Compound, Space group, Functional, Result
CoIr7Ru4, #5, r2SCAN, unit cell volume 328.0 Å³; number of atoms in the cell 24
Ge2Ni, #64, LDA, unit cell volume (Z = 8) 347.0 Å³